DFT results

r²SCAN+rVV10 predicts that cubic perovskite CsHgF$_3$ in #221 has a theoretical density of 6.86 g/cm3, an E$_{hull}$ (compound itself excluded from the hull) of -14 meV atom⁻¹ and a cohesive energy E$_c$ of 3.06 eV atom⁻¹.
r²SCAN+rVV10 gives amorphous Sn61Ga22Zn17 oxide (remark: a learned potential made the glass) a density (d) of 6.273 g/cm3, a modulus of elasticity in tension of 125.538 GPa, a mean cation coordination number of 5.417, an average bond length of 2.032 Å and a ΔE$_f$ of -1.776 eV atom⁻¹.
r2SCAN meta-GGA predicts that La$_2$MgO$_4$ in #138 has a theoretical density of 6.30 g/cm3, an E$_{hull}$ (compound itself excluded from the hull) of 33 meV atom⁻¹ and a cohesive energy E$_c$ of 6.44 eV atom⁻¹.
r2SCAN meta-GGA gives Nb$_{16}$V$_{15}$TeO$_{80}$ in #8 a theoretical density of 3.28 g/cm3, an E$_{hull}$ (compound itself excluded from the hull) of 18 meV atom⁻¹, a cohesive energy E$_c$ of 6.25 eV atom⁻¹ and a total DOS at the Fermi energy of 0.10 per eV per atom.
HSE06 hybrid DFT predicts that La$_3$Y$_2$AlO$_9$ in #156 has a theoretical density of 5.987 g/cm3, a mean nearest-neighbour distance of 2.247 Å, a length of lattice vector a of 3.736 Å, a lattice parameter c of 17.56 Å and a mean distance between the aluminum site and the 4 closest atoms of 2.076 Å.
r²SCAN0 gives NaHoF$_4$ in #12 a theoretical density of 5.67 g/cm3.
r2SCAN meta-GGA predicts that Ti8Pt8Si7Sb in F-43m has a theoretical density of 9.09 g/cm3, a cohesive energy E$_c$ of 5.92 eV atom⁻¹ and a total DOS at the Fermi energy of 0.404 per eV per atom.
r2SCAN meta-GGA predicts that La2NiRh3Sb4 in P-4m2 has a theoretical density of 8.73 g/cm3.